First-principles data

PBEsol predicts that SnSi5Ge3C3 (Pm) has a unit cell volume (Z = 1) of 194.6 Å³. PBEsol gives TlVBr6 (thallium vanadium bromide) (F-43m) a unit cell volume (32 atoms) of 993.6 Å³ and a volume per atom of 31.05 Å³.